First-principles data

* rubidium strontium vanadium sulfide RbSrVS4 (P21/m): r2SCAN+rVV10 elastic stiffness C11 35.7 GPa, elastic stiffness C12 10.8 GPa, elastic stiffness C13 16.2 GPa, elastic stiffness C22 46.1 GPa, elastic stiffness C23 11.1 GPa, elastic stiffness C33 39.7 GPa
* La2SbTe (10-14) (R-3m): RPBE non-dissociative N2 adsorption energy with the RPBE functional -0.15 eV
* NaCl-type thorium monosulfide: r2SCAN-L E_form -1.99 eV atom⁻¹ [experimental value: formation enthalpy = -100 kcal/mol (298 K)]
* ZrPdAl2 (P4/mmm): r²SCAN imaginary part of the interband dielectric function at 0.5 eV 33, imaginary part of the interband dielectric function at 0.75 eV 33, imaginary part of the interband dielectric function at 1 eV 31, imaginary part of the interband dielectric function at 1.25 eV 27, imaginary part of the interband dielectric function at 1.5 eV 26, imaginary part of the interband dielectric function at 2 eV 16
* lithium bismuth oxide LiBiO2 (P63/mmc): HSE density ρ 6.144 g cm⁻³, mean NN distance 1.931 Å, a-axis length 3.616 Å, lattice parameter c 11.84 Å, Li-site bond length averaged over the 2 nearest neighbours 1.774 Å
* La2NBr2F (Ibam): r²SCAN valence-band separation Ev1 − Ev2 0.00 eV
* La2Cu2O2TeSe (P4mm): r2SCAN + spin-orbit coupling valence-band spin splitting Δv 0.00 meV, energy separation of the spin-split conduction bands 0.00 meV
* Ge5Te4Se (I4/mmm), conduction electrons: HSE06 + spin-orbit coupling peak thermoelectric power factor per relaxation time at 600 K 100 ×10¹⁰ W/(m K² s), peak thermoelectric power factor per relaxation time at 900 K 190 ×10¹⁰ W/(m K² s)
* orthorhombic lanthanum dititanate (0 1 0) (Cmc21), O-terminated, with LaO beneath, from the bulk band edges: HSE surface electron affinity 3.03 eV
* half-Heusler DyPtSb: r²SCAN frequency of the strongest IR mode 126 cm-1, band strength A of the most intense IR absorption 66.8 km/mol, total IR intensity 109 km/mol, maximum polar LO phonon wavenumber 154 cm-1
* potassium hexachlorocadmate (K4CdCl6) (R-3c), (01-12) surface plane, Cl-terminated, with K beneath, from the bulk band edges: r2SCAN+rVV10 surface electron affinity 3.09 eV
* magnesium orthovanadate (Mg3V2O8) (R-3m), conduction electrons: r2SCAN + spin-orbit coupling (remark: The electrons are so heavy that they may hop rather than move in bands, which the calculation assumes) S at carrier concentration 1e+18 cm⁻³ and T = 300 K -828 μV/K, S at carrier concentration 1e+19 cm⁻³ and T = 300 K -630 μV/K, S at carrier concentration 1e+20 cm⁻³ and T = 300 K -431 μV/K, S at carrier concentration 1e+21 cm⁻³ and T = 300 K -234 μV/K
* double perovskite Ba2ScSbO6, Sb antisite on the Sc site (Sb_Sc), under the most favorable growth conditions for the defect: r2SCAN with HSE06 band edges (remark: further charges may be stable) formation energy with the Fermi level at midgap 0.25 eV
* La-Sc-Al compound LaScAl (P4/nmm): r²SCAN unsigned quadrupole coupling constant (QCC) of Sc 3.21 MHz, highest nuclear quadrupole resonance frequency of scandium 0.687 MHz, principal EFG component Vzz at the Al site -1.71 ×10²¹ V/m², Al-site field-gradient asymmetry parameter 0.00, unsigned quadrupole coupling constant (QCC) of Al 6.07 MHz, highest nuclear quadrupole resonance frequency of aluminum 1.82 MHz
* C10H9Mo2N3O8 (P-1): r2SCAN+rVV10 conduction-band effective mass 5.50 mₑ
* Ba4MgSb3O12 (Im-3m): r²SCAN imaginary part of the interband dielectric function at 0.5 eV 0.00, imaginary part of the interband dielectric function at 0.75 eV 0.20, imaginary part of the interband dielectric function at 1 eV 0.65, imaginary part of the interband dielectric function at 1.25 eV 0.30, imaginary part of the interband dielectric function at 1.5 eV 0.12, imaginary part of the interband dielectric function at 2 eV 0.06